BaCoTaO5 (C2/c) by r²SCAN+U (remark: elastically unstable) -> second-order elastic constant C44 -9.6 GPa, second-order elastic constant C55 80.9 GPa, second-order elastic constant C66 38.2 GPa, second-order elastic constant C15 58.7 GPa, second-order elastic constant C25 16.7 GPa, second-order elastic constant C35 -18.2 GPa
Cs3SnPSe7 (P-1) by r²SCAN+rVV10 -> second-order elastic constant C11 27.9 GPa, second-order elastic constant C12 5.5 GPa, second-order elastic constant C13 6.7 GPa, second-order elastic constant C22 23.5 GPa, second-order elastic constant C23 14.7 GPa, second-order elastic constant C33 25.1 GPa
potassium chromate(V) (Fmm2) by r²SCAN+U -> second-order elastic constant C11 55.2 GPa, second-order elastic constant C12 34.3 GPa, second-order elastic constant C13 19.4 GPa, second-order elastic constant C22 84.4 GPa, second-order elastic constant C23 19.0 GPa, second-order elastic constant C33 48.7 GPa
Ba2CuRuO6 (I4/mmm) by DFT-r2SCAN -> second-order elastic constant C11 270 GPa, second-order elastic constant C12 85.3 GPa, second-order elastic constant C13 92.5 GPa, second-order elastic constant C33 130 GPa, second-order elastic constant C44 67.9 GPa, second-order elastic constant C66 50.2 GPa
BiTiRuO6 (P312) by DFT-r2SCAN -> second-order elastic constant C11 274 GPa, second-order elastic constant C12 125 GPa, second-order elastic constant C13 105 GPa, second-order elastic constant C33 170 GPa, second-order elastic constant C44 74.6 GPa, second-order elastic constant C15 21.4 GPa
Mg2CrGa3 (Cmcm) by DFT-r2SCAN -> second-order elastic constant C11 102 GPa, second-order elastic constant C12 44.9 GPa, second-order elastic constant C13 49.8 GPa, second-order elastic constant C22 172 GPa, second-order elastic constant C23 17.2 GPa, second-order elastic constant C33 132 GPa
Ir2TiIn (P4/mmm) by DFT-r2SCAN -> second-order elastic constant C11 359 GPa, second-order elastic constant C12 90.0 GPa, second-order elastic constant C13 165 GPa, second-order elastic constant C33 300 GPa, second-order elastic constant C44 72.8 GPa, second-order elastic constant C66 76.3 GPa
Sr2NiPt (R3m) by r²SCAN+rVV10 -> second-order elastic constant C11 88.8 GPa, second-order elastic constant C12 34.0 GPa, second-order elastic constant C13 9.0 GPa, second-order elastic constant C33 40.6 GPa, second-order elastic constant C44 4.9 GPa, second-order elastic constant C14 2.1 GPa
Y3ZnTe (C2/m) by r²SCAN+rVV10 -> second-order elastic constant C44 30.7 GPa, second-order elastic constant C55 24.5 GPa, second-order elastic constant C66 60.9 GPa, second-order elastic constant C15 -1.2 GPa, second-order elastic constant C25 3.6 GPa, second-order elastic constant C35 -0.8 GPa
SrPt2In5 (Immm) by DFT-r2SCAN -> second-order elastic constant C11 103 GPa, second-order elastic constant C12 59.9 GPa, second-order elastic constant C13 38.8 GPa, second-order elastic constant C22 132 GPa, second-order elastic constant C23 62.9 GPa, second-order elastic constant C33 112 GPa
Zr2NbSe4 (C2/m) by DFT-r2SCAN -> second-order elastic constant C44 54.8 GPa, second-order elastic constant C55 48.1 GPa, second-order elastic constant C66 53.2 GPa, second-order elastic constant C15 -14.2 GPa, second-order elastic constant C25 13.9 GPa, second-order elastic constant C35 22.5 GPa
CaSO3 (Ama2) by DFT-r2SCAN -> second-order elastic constant C11 123 GPa, second-order elastic constant C12 46.4 GPa, second-order elastic constant C13 69.9 GPa, second-order elastic constant C22 96.5 GPa, second-order elastic constant C23 37.9 GPa, second-order elastic constant C33 102 GPa
La6Sb2TeSe3 (C2/m) by r²SCAN+rVV10 -> second-order elastic constant C44 70.8 GPa, second-order elastic constant C55 28.3 GPa, second-order elastic constant C66 23.8 GPa, second-order elastic constant C15 21.8 GPa, second-order elastic constant C25 -11.9 GPa, second-order elastic constant C35 -9.7 GPa
La2YAlO (P4/mmm) by DFT-r2SCAN -> second-order elastic constant C11 140 GPa, second-order elastic constant C12 24.6 GPa, second-order elastic constant C13 50.0 GPa, second-order elastic constant C33 140 GPa, second-order elastic constant C44 48.3 GPa, second-order elastic constant C66 24.8 GPa
NaCrSi2O6 (C2/c) by r²SCAN+U -> second-order elastic constant C44 75.1 GPa, second-order elastic constant C55 58.3 GPa, second-order elastic constant C66 103 GPa, second-order elastic constant C15 15.3 GPa, second-order elastic constant C25 8.4 GPa, second-order elastic constant C35 11.9 GPa
SrGaNbO5 (C2/c) by DFT-r2SCAN -> second-order elastic constant C44 34.4 GPa, second-order elastic constant C55 90.2 GPa, second-order elastic constant C66 48.7 GPa, second-order elastic constant C15 57.4 GPa, second-order elastic constant C25 11.5 GPa, second-order elastic constant C35 -16.9 GPa
Tb2CuGe4O12 (P-1) by DFT-r2SCAN -> second-order elastic constant C24 -19.7 GPa, second-order elastic constant C25 -9.6 GPa, second-order elastic constant C26 -2.0 GPa, second-order elastic constant C34 -24.3 GPa, second-order elastic constant C35 -8.8 GPa, second-order elastic constant C36 -37.9 GPa
α-Hg3S2Cl2 (I213) by r²SCAN+rVV10 -> second-order elastic constant C11 31.2 GPa, second-order elastic constant C12 30.3 GPa, second-order elastic constant C44 11.2 GPa
C6H6IKO4S (P21/c) by r²SCAN+rVV10 -> second-order elastic constant C11 25.1 GPa, second-order elastic constant C12 8.8 GPa, second-order elastic constant C13 8.8 GPa, second-order elastic constant C22 13.3 GPa, second-order elastic constant C23 11.5 GPa, second-order elastic constant C33 26.2 GPa
MnPd5In4 (P4/mmm) by DFT-r2SCAN -> second-order elastic constant C11 152 GPa, second-order elastic constant C12 126 GPa, second-order elastic constant C13 125 GPa, second-order elastic constant C33 156 GPa, second-order elastic constant C44 61.8 GPa, second-order elastic constant C66 64.7 GPa
HfNi6Si4 (P-6m2) by DFT-r2SCAN -> second-order elastic constant C11 302 GPa, second-order elastic constant C12 162 GPa, second-order elastic constant C13 152 GPa, second-order elastic constant C33 329 GPa, second-order elastic constant C44 100 GPa
Y2IrGe (P21/m) by DFT-r2SCAN -> second-order elastic constant C44 45.7 GPa, second-order elastic constant C55 33.0 GPa, second-order elastic constant C66 46.6 GPa, second-order elastic constant C15 -5.1 GPa, second-order elastic constant C25 1.4 GPa, second-order elastic constant C35 4.1 GPa
Y2Zn2Al (Cmmm) by DFT-r2SCAN -> second-order elastic constant C11 121 GPa, second-order elastic constant C12 52.2 GPa, second-order elastic constant C13 58.8 GPa, second-order elastic constant C22 120 GPa, second-order elastic constant C23 46.6 GPa, second-order elastic constant C33 82.6 GPa
Ni3IrB2 (C2/m) by DFT-r2SCAN -> second-order elastic constant C46 -34.5 GPa